alpha-quartz SiO$_2$ in P3$_2$21, vacancy–Zr complex (V$_\text{O}$–Zr$_\text{Si}$) by PBE0 -> binding energy (Zr$_\text{Si}^{0}$ + V$_\text{O}^{0}$ → (Zr$_\text{Si}$-V$_\text{O}$)$^{0}$, energy released on pairing) 0.06 eV, binding energy (Zr$_\text{Si}^{-}$ + V$_\text{O}^{0}$ → (Zr$_\text{Si}$-V$_\text{O}$)$^{-}$, energy released on pairing) 0.80 eV
4H-SiC, H–Mg complex (H$_\text{i}$–Mg$_\text{Si}$) by HSE06 -> binding energy (Mg$_\text{Si}^{0}$ + H$_\text{i}^{+}$ → (Mg$_\text{Si}$-H$_\text{i}$)$^{+}$, energy released on pairing) 1.45 eV, binding energy (Mg$_\text{Si}^{-}$ + H$_\text{i}^{+}$ → (Mg$_\text{Si}$-H$_\text{i}$)$^{0}$, energy released on pairing) 1.89 eV, binding energy (Mg$_\text{Si}^{2-}$ + H$_\text{i}^{+}$ → (Mg$_\text{Si}$-H$_\text{i}$)$^{-}$, energy released on pairing) 2.40 eV
baddeleyite (ZrO$_2$), Y–Ge complex (Y$_\text{Zr}$–Ge$_\text{Zr}$) by HSE06 -> binding energy (Fermi level in the middle of the gap, energy released on pairing) 0.30 eV, binding energy (Fermi level at the conduction band minimum, energy released on pairing) -0.22 eV, binding energy (neutral pair from neutral constituents, energy released on pairing) 0.72 eV
zincblende InP, Zn–N complex (Zn$_\text{In}$–N$_\text{P}$) by r2SCAN -> binding energy (N$_\text{P}^{0}$ + Zn$_\text{In}^{-}$ → (N$_\text{P}$-Zn$_\text{In}$)$^{-}$, energy released on pairing) -0.12 eV
β-Ga$_2$O$_3$, Si–Si complex (Si$_\text{Ga}$–Si$_\text{Ga}$) by HSE06 -> binding energy (Si$_\text{Ga}^{+}$ + Si$_\text{Ga}^{+}$ → (Si$_\text{Ga}$-Si$_\text{Ga}$)$^{2+}$, energy released on pairing) -0.30 eV
wurtzite GaN in P63mc, Be on Ga's site next to a vacancy of Ga by HSE06 (remark: Be_Ga–v_Ga(+1) can rearrange into a lower defect; the host may rearrange around Be_Ga–v_Ga(+1); Be_Ga–v_Ga can rearrange into a lower defect) -> binding energy (Be$_\text{Ga}^{0}$ + V$_\text{Ga}^{+}$ → (Be$_\text{Ga}$-V$_\text{Ga}$)$^{+}$, energy released on pairing) 0.80 eV
diamond cubic Si in Fd$\bar{3}$m, O–Li complex (O$_\text{i}$–Li$_\text{i}$) by r2SCAN -> binding energy (Li$_\text{i}^{+}$ + O$_\text{i}^{0}$ → (Li$_\text{i}$-O$_\text{i}$)$^{+}$, energy released on pairing) 0.40 eV
MgO in Fm-3m, Ga on Mg's site next to Ti on Mg's site by HSE06 -> binding energy (Fermi level at the valence band maximum, energy released on pairing) -0.87 eV, binding energy (Fermi level in the middle of the gap, energy released on pairing) -0.41 eV, binding energy (Fermi level at the conduction band minimum, energy released on pairing) 0.23 eV, binding energy (neutral pair from neutral constituents, energy released on pairing) 0.33 eV
indium gallium zinc oxide (InGaZnO$_4$) in P2/m, vacancy–Sn complex (V$_\text{Zn}$–Sn$_\text{Ga}$), an ordered alloy by HSE06 (remark: the host may rearrange around Sn_Ga–v_Zn(+2); a lower state of Sn_Ga–v_Zn(+2) may be missing; the host may rearrange around v_Zn(+1); a lower state of v_Zn(+1) may be missing) -> binding energy (Sn$_\text{Ga}^{+}$ + V$_\text{Zn}^{+}$ → (Sn$_\text{Ga}$-V$_\text{Zn}$)$^{2+}$, energy released on pairing) 0.27 eV
sinoite (Si$_2$N$_2$O), vacancy–F complex (V$_\text{Si}$–F$_\text{O}$) by HSE06 (remark: F_O–v_Si(-3) may not be converged; the host may rearrange around v_Si(-2); v_Si can rearrange into a lower defect) -> binding energy (F$_\text{O}^{-}$ + V$_\text{Si}^{2-}$ → (F$_\text{O}$-V$_\text{Si}$)$^{3-}$, energy released on pairing) 5.04 eV
zincblende GaP in F$\bar{4}$3m, H–N complex (H$_\text{i}$–N$_\text{P}$) by HSE06 -> binding energy (Fermi level at the valence band maximum, energy released on pairing) 1.14 eV, binding energy (Fermi level in the middle of the gap, energy released on pairing) 1.14 eV, binding energy (Fermi level at the conduction band minimum, energy released on pairing) 0.55 eV, binding energy (neutral pair from neutral constituents, energy released on pairing) 1.42 eV
hafnium zirconium oxide (HfZrO$_4$) in Pc, Si–La complex (Si$_\text{Hf}$–La$_\text{Hf}$), an ordered alloy by HSE06 (remark: some electrons of La_Hf–Si_Hf(-3) may be the host's own; some electrons of Si_Hf(-2) may be the host's own) -> binding energy (Fermi level at the conduction band minimum, energy released on pairing) -0.02 eV
beta-Si3N4 in P63/m, C on Si's site next to Mg on Si's site by PBE0 (remark: some electrons of C_Si–Mg_Si(-4) may be the host's own; C_Si–Mg_Si(-4) may not be converged) -> binding energy (C$_\text{Si}^{2-}$ + Mg$_\text{Si}^{2-}$ → (C$_\text{Si}$-Mg$_\text{Si}$)$^{4-}$, energy released on pairing) -1.02 eV
m-HfO$_2$, Nb–Lu complex (Nb$_\text{Hf}$–Lu$_\text{Hf}$) by PBE0 -> binding energy (Lu$_\text{Hf}^{0}$ + Nb$_\text{Hf}^{+}$ → (Lu$_\text{Hf}$-Nb$_\text{Hf}$)$^{+}$, energy released on pairing) 0.12 eV, binding energy (Lu$_\text{Hf}^{-}$ + Nb$_\text{Hf}^{+}$ → (Lu$_\text{Hf}$-Nb$_\text{Hf}$)$^{0}$, energy released on pairing) 0.33 eV, binding energy (Lu$_\text{Hf}^{-}$ + Nb$_\text{Hf}^{0}$ → (Lu$_\text{Hf}$-Nb$_\text{Hf}$)$^{-}$, energy released on pairing) 0.06 eV, binding energy (Lu$_\text{Hf}^{-}$ + Nb$_\text{Hf}^{-}$ → (Lu$_\text{Hf}$-Nb$_\text{Hf}$)$^{2-}$, energy released on pairing) -0.18 eV
wurtzite ZnO in P6$_3$mc, vacancy–Ga complex (V$_\text{O}$–Ga$_\text{Zn}$) by PBE0 -> binding energy (Ga$_\text{Zn}^{+}$ + V$_\text{O}^{2+}$ → (Ga$_\text{Zn}$-V$_\text{O}$)$^{3+}$, energy released on pairing) -1.15 eV, binding energy (Ga$_\text{Zn}^{+}$ + V$_\text{O}^{0}$ → (Ga$_\text{Zn}$-V$_\text{O}$)$^{+}$, energy released on pairing) -0.41 eV
zinc-blende GaAs in F-43m, C on As's site next to C on As's site by r2SCAN -> binding energy (C$_\text{As}^{-}$ + C$_\text{As}^{-}$ → (C$_\text{As}$-C$_\text{As}$)$^{2-}$, energy released on pairing) -0.47 eV
2H-MoS$_2$ in P6$_3$/mmc, vacancy–C complex (V$_\text{S}$–C$_\text{S}$) by HSE06 -> binding energy (C$_\text{S}^{0}$ + V$_\text{S}^{0}$ → (C$_\text{S}$-V$_\text{S}$)$^{0}$, energy released on pairing) 1.36 eV, binding energy (C$_\text{S}^{-}$ + V$_\text{S}^{0}$ → (C$_\text{S}$-V$_\text{S}$)$^{-}$, energy released on pairing) 1.17 eV, binding energy (C$_\text{S}^{-}$ + V$_\text{S}^{-}$ → (C$_\text{S}$-V$_\text{S}$)$^{2-}$, energy released on pairing) 0.65 eV
zircon-type HfSiO$_4$, Si–P complex (Si$_\text{Hf}$–P$_\text{Si}$) by HSE06 -> binding energy (Fermi level in the middle of the gap, energy released on pairing) 0.64 eV, binding energy (neutral pair from neutral constituents, energy released on pairing) 2.29 eV
2H-WS2 in P63/mmc, Re on W's site next to a vacancy of W by r2SCAN (remark: Re_W–v_W(-3) may not be converged; the donor level of Re_W is probably too deep; v_W(-3) may not be converged) -> binding energy (Re$_\text{W}^{0}$ + V$_\text{W}^{3-}$ → (Re$_\text{W}$-V$_\text{W}$)$^{3-}$, energy released on pairing) 1.26 eV
anatase TiO$_2$, N–F complex (N$_\text{O}$–F$_\text{O}$) by HSE06 (remark: F_O–N_O(+8) may not be converged; the host may rearrange around N_O(+7); N_O(+7) may not be converged) -> binding energy (Fermi level at the host's own trapped hole's level, energy released on pairing) -1.38 eV
cassiterite (SnO$_2$), Zn–Ga complex (Zn$_\text{Sn}$–Ga$_\text{Sn}$) by PBE0 (remark: the host may rearrange around Ga_Sn–Zn_Sn(-1)) -> binding energy (Ga$_\text{Sn}^{-}$ + Zn$_\text{Sn}^{0}$ → (Ga$_\text{Sn}$-Zn$_\text{Sn}$)$^{-}$, energy released on pairing) 0.80 eV
diamond-cubic Ge in Fd$\bar{3}$m, F–F complex (F$_\text{i}$–F$_\text{i}$) by HSE06 -> binding energy (Fermi level at the valence band maximum, energy released on pairing) 0.71 eV, binding energy (Fermi level in the middle of the gap, energy released on pairing) 0.44 eV, binding energy (Fermi level at the conduction band minimum, energy released on pairing) -0.16 eV, binding energy (neutral pair from neutral constituents, energy released on pairing) 1.19 eV
B1 N1 in F$\bar{4}$3m, vacancy–C complex (V$_\text{B}$–C$_\text{B}$) by HSE06 (remark: v_B(-3) may not be converged) -> binding energy (C$_\text{B}^{+}$ + V$_\text{B}^{3-}$ → (C$_\text{B}$-V$_\text{B}$)$^{2-}$, energy released on pairing) 2.38 eV
bixbyite In$_2$O$_3$, W–Ge complex (W$_\text{In}$–Ge$_\text{In}$) by r2SCAN -> binding energy (Ge$_\text{In}^{+}$ + W$_\text{In}^{3+}$ → (Ge$_\text{In}$-W$_\text{In}$)$^{4+}$, energy released on pairing) -0.77 eV